DFT results

r²SCAN + spin-orbit coupling predicts that electron transport in Al₃LuC₃ in P6₃/mmc, no. 194 (remark: The undoped crystal's own electrons and holes change the coefficient by 10 μV/K or more up to 10¹⁹ per cm³ at 600 K and up to 10¹⁹ at 900 K, and the second set's often at heavier doping and lower temperature too. Those values hang on the gap, and on giving electrons and holes the same relaxation time. r2SCAN usually makes a gap too narrow. HSE06 gives these bands a gap of 0.70 eV) has a S at carrier concentration 1e+18 cm⁻³ and T = 600 K of -140 uV/K, a S at carrier concentration 1e+19 cm⁻³ and T = 600 K of -316 uV/K, a S at carrier concentration 1e+20 cm⁻³ and T = 600 K of -183 uV/K and a S at carrier concentration 1e+21 cm⁻³ and T = 600 K of -60 uV/K.